monoclinic Cl2 I2 In2 Rb1 Tl1 in P2/m by mBEEF (remark: doubtful: the cell and its end members may not have kept one structure) => energy of mixing from RbTlIn2I4 and RbTlIn2Cl4 in the P2/m structure 46.49 meV/atom